First-principles data

formula  symmetry  functional  result
Mn₃BC  Cmcm, No. 63  r2SCAN  cell volume 191.4 Å³; number of formula units Z 4; volume per atom 9.570 Å³
Pt₂B  P3̄m1, No. 164  r²SCAN+D4  unit cell volume 39.15 Å³; number of formula units Z 1
Al₄Rh₃Ru  P4/mmm, No. 123  vdW-DF-cx  unit cell volume 106.9 Å³; number of formula units Z 1
Pb₂CaO₂Br₂  Pnma, No. 62  r²SCAN+rVV10  unit cell volume 669.5 Å³; number of formula units Z 4
Hf₂LiN₃  Immm, No. 71  r2SCAN  volume of the conventional unit cell (12 atoms) 135.7 Å³; volume per atom 11.31 Å³
HfBaO₂S  P4/mmm, No. 123  AM05  unit-cell volume (Z = 1) 88.55 Å³
CsFePdF6  Imma  r2SCAN  volume of the conventional unit cell (Z = 4) 603.4 Å³
Sn₃Ni₂Ca₃  Cmcm, No. 63  r2SCAN  volume of the unit cell (32 atoms) 744.0 Å³